DFT results

Crystal & Space group & System & Functional & Result \\
\hline
BiAuO2 & C2/m & - & r2SCAN meta-GGA & volume 17.2 Å³/atom \\
ramsdellite MnO$_2$ & - & at 300 K & r2SCAN+U & median speed (heat carriers along the best direction) 3.9 km/s; median lifetime (heat carriers along the best direction) 16 ps \\